Simulation summary

DFT (LDA) predicts that monoclinic Ba<sub>2</sub>BiTaO<sub>6</sub> has a volume of the unit cell (Z = 2) of 305.6 Å³ and a volume per atom of 15.28 Å³. MS-PBEl gives TaAs in Pnma a volume of the unit cell of 139.4 Å³ and a number of atoms in the cell of 8. DFT (r2SCAN) gives BeV<sub>2</sub>O<sub>6</sub> (beryllium vanadium oxide) in I4/mmm a volume of the unit cell of 816.1 Å³, a number of formula units Z of 4 and a volume per atom of 22.67 Å³. DFT (r2SCAN) predicts that the Pd-Cu-Zn compound Pd<sub>3</sub>CuZn<sub>2</sub> in Cmmm has a volume of the unit cell (Z = 4) of 327.1 Å³. PET-MAD-S 1.6+D3(BJ) (machine-learned potential) gives MoW<sub>3</sub>S<sub>8</sub> (molybdenum tungsten sulfide) in Imm2 a volume of the unit cell (24 atoms) of 430.0 Å³. DFT-PBE gives Ge7C in P3m1 a volume of the unit cell of 167.7 Å³ and a number of formula units Z of 1. DFT (r2SCAN) gives double perovskite Sr<sub>2</sub>ZnMoO<sub>6</sub> in I4/m a volume of the unit cell of 248.4 Å³ and a number of atoms in the cell of 20. r2SCAN+rVV10 predicts that SnGeO4 in Cmmm has a volume of the unit cell (12 atoms) of 127.6 Å³. PET-OMat-S (machine-learned potential) gives Mn2Co3 in R-3m a volume of the unit cell (hexagonal axes, 15 atoms) of 177.2 Å³. DFT (r2SCAN) predicts that the Pr-Co-Al compound Pr<sub>2</sub>Co<sub>14</sub>Al<sub>3</sub> in R-3m has a volume of the unit cell (hexagonal axes) of 771.2 Å³, a number of atoms in the cell of 57 and a volume per atom of 13.53 Å³. DFT-PBEsol predicts that FeS2I in C2/m has a volume of the unit cell (8 atoms) of 155.1 Å³ and a volume per atom of 19.38 Å³. r2SCAN+U+rVV10 predicts that LiAlTiO4 in Imma has a volume of the unit cell (Z = 4) of 271.9 Å³. DFT-PBE predicts that KBiHf<sub>2</sub>O<sub>6</sub> (potassium bismuth hafnium oxide) in Fm-3m has a volume of the unit cell of 568.5 Å³, a number of formula units Z of 4 and a volume per atom of 14.21 Å³. r2SCAN+SOC predicts that A15 Ti<sub>3</sub>Ir has a volume of the unit cell of 124.5 Å³ and a number of atoms in the cell of 8. DFT-PBE predicts that the Lu-Ni-Al compound LuNi<sub>2</sub>Al<sub>5</sub> in Immm has a volume of the unit cell of 258.4 Å³, a number of atoms in the cell of 16 and a volume per atom of 16.15 Å³. DFT (r2SCAN) predicts that Y<sub>2</sub>RhB<sub>10</sub> (yttrium rhodium boride) in Pbam has a volume of the unit cell (Z = 2) of 265.5 Å³.